Simulation summary

Compound; Space group; Functional; Remark; Result
monoclinic Ti2MoHf3N6; C2/m; DFT-PBEsol; -; volume of the conventional unit cell (Z = 2) 251.8 Å³
trigonal Sn2CuCo; P-3m1; hybrid DFT (HSE06); -; "cell volume V 70.24 Å³; number of atoms in the cell 4"
BaIn2O4; P21/c; RPBE; -; unit cell volume (56 atoms) 887.6 Å³
RbCd2BO3Cl2; R32; DFT (r2SCAN); -; "volume of the conventional unit cell (hexagonal axes) 688.4 Å³; number of formula units Z 3"
tetragonal Cu2BaP4; I4/mmm; BEEF-vdW; -; "cell volume (14 atoms) 274.2 Å³; volume per atom 19.59 Å³"
orthorhombic Al4PdEu; Pmma; PBE+U; -; "cell volume V (Z = 2) 234.7 Å³; volume per atom 19.56 Å³"
orthorhombic CuInO; Aem2; revPBE; -; unit cell volume (24 atoms) 443.4 Å³
Nb4GaC2N; P-6m2; DFT (r2SCAN); -; "cell volume V (8 atoms) 103.3 Å³; volume per atom 12.91 Å³"
monoclinic Hg2SnRb2Te4; C2/m; DFT-PBEsol; -; volume of the conventional unit cell (Z = 2) 630.5 Å³
tetragonal PtRhScMg; P4_2/mmc; DFT-PBEsol; -; cell volume V (8 atoms) 125.9 Å³
tetragonal PbCoMg; P4/nmm; PET-OMat-S (machine-learned potential); -; "volume of the unit cell (Z = 2) 117.6 Å³; volume per atom 19.60 Å³"
Fe12CoNiPt2; I4/mmm; DFT-PBEsol; -; "cell volume 377.1 Å³; number of formula units Z 2; volume per atom 11.79 Å³"
In2TeSe2; C2/m; r2SCAN+rVV10; -; cell volume V (Z = 4) 583.4 Å³
tetragonal FeHf4Si; P4/mcc; DFT-PBEsol; -; "cell volume V 215.9 Å³; number of formula units Z 2; volume per atom 18.00 Å³"
LuB2C2; P4/mbm; DFT (r2SCAN); -; unit cell volume (10 atoms) 97.23 Å³
SrCaTi2O6; P4/mmm; DFT-PBEsol; -; "unit cell volume 115.6 Å³; number of formula units Z 1; volume per atom 11.56 Å³"
hexagonal TiWS2Se2; P-6m2; GFN1-xTB (tight binding); doubtful: it relaxed to a cell whose proportions differ from the given one's by over 8%; "unit cell volume 106.1 Å³; number of atoms in the cell 6; volume per atom 17.69 Å³"
monoclinic Ti2SnHfO8; C2; DFT (r2SCAN); -; "unit cell volume 255.2 Å³; number of atoms in the cell 24"
Rb2AgTeH; P4/mmm; BLYP; -; "cell volume V (Z = 1) 166.8 Å³; volume per atom 33.36 Å³"
cubic CaTe; Pm-3m; r2SCAN+rVV10; -; volume of the unit cell (Z = 1) 59.18 Å³
Y4CuTe3; Cmmm; r2SCAN+rVV10; -; "conventional cell volume 444.0 Å³; number of atoms in the cell 16; volume per atom 27.75 Å³"
tetragonal Nb2Si; I4/mcm; DFT-PBEsol; -; "cell volume 191.5 Å³; number of formula units Z 4"
L12 Pt3Co; -; revPBE+D3; -; "conventional cell volume 56.00 Å³; number of atoms in the cell 4"
tetragonal Al2SbP; P-4m2; DFT (r2SCAN); -; "volume of the conventional unit cell 98.69 Å³; number of formula units Z 1; volume per atom 24.67 Å³"